Computed values

crystal  symmetry  functional  result
KCuO2  P4/mbm  Boltzmann equation in r2SCAN+U  relative contribution of phonon coherences to the lattice thermal conductivity at 300 K (BTE, r2SCAN+U) 2.32 %; κL,max/κL,min (r2SCAN+U, 300 K) 9.9; smallest principal value of the r2SCAN+U lattice thermal conductivity tensor at 300 K 3.15 W/(m K); mean relative phonon linewidth at 300 K (r2SCAN+U) 3.0 %; κl,avg (300 K, phonon BTE, r2SCAN+U) 12.46 W/(m K)
ZnCrTi(PO4)3  R3c  Boltzmann equation in r2SCAN+U  relative contribution of phonon coherences to the lattice thermal conductivity at 300 K (BTE, r2SCAN+U) 35.33 %; mean phonon Γ/ω at 300 K (r2SCAN+U BTE) 3.36 %
Hg2WO4  C2/c  Boltzmann equation in r2SCAN+U+rVV10  relative contribution of phonon coherences to the lattice thermal conductivity at 300 K (BTE, r2SCAN+U) 7.67 %; lowest directional κL at 300 K (r2SCAN+U, phonon BTE) 0.99 W/(m K); lattice thermal conductivity anisotropy κ_max/κ_min at 300 K (r2SCAN+U, BTE) 4.01; mean phonon Γ/ω at 300 K (r2SCAN+U BTE) 2.70 %; κl,avg (300 K, phonon BTE, r2SCAN+U) 2.23 W/(m K)